Calculated properties

Formula	Space group	Case	Functional	Remark	Result
Ag2 Se3 Sn1	No. 44	interstitial Sn (Sn_{i}), at the chemical potential limit most favorable to the defect	r²SCAN+rVV10 with HSE06 band edges	further charges may be stable	formation energy with Fermi level at valence band top (charge +1) 1.23 eV; formation energy with Fermi level at valence band top (charge 0) 1.28 eV
Mn(PO4)F	P-1	-	r²SCAN+U	-	log moment slope with log volume 0.24; hydrostatic bulk modulus 77.1 GPa
Mo on top of AlSb(110)	-	-	r²SCAN with HSE06 band edges	this method failed a lab check: a barrier's change between two contacts on one III–V crystal; this method failed a lab check: a barrier's change between two nitrides or other such compounds on Si or Ge	electron barrier 0.75 eV; hole barrier 0.82 eV
Ca1 Ge1 Ir1 Zn1	No. 160	-	r²SCAN	-	quadrupole coupling size (Zn) 25.7 MHz; highest NQR line (Zn) 7.72 MHz; field gradient Vzz (Ge) 14.8 ×10²¹ V/m²; field gradient's asymmetry (Ge) 0.00; quadrupole coupling size (Ge) 70.2 MHz; highest NQR line (Ge) 11.7 MHz
Mg6 Y2 Zr1	No. 191	-	r²SCAN	-	interband ε2 (0.5 eV) 52; interband ε2 (0.75 eV) 50; interband ε2 (1 eV) 39; interband ε2 (1.25 eV) 32; interband ε2 (1.5 eV) 21; interband ε2 (2 eV) 15
SmBi2O4Cl	P4/mmm	-	r²SCAN + SOC	-	undoped Seebeck coefficient with scattering by density of states (900 K) -900 μV/K
Na4Y3ScO8	R-3m	-	r²SCAN shifted to the HSE06 gap	-	refractive index at 589 nm (across c) 1.87; refractive index at 589 nm (along c) 1.77
xenotime-type HoAsO4	-	-	HSE06	4f levels left out	theoretical band gap 6.07 eV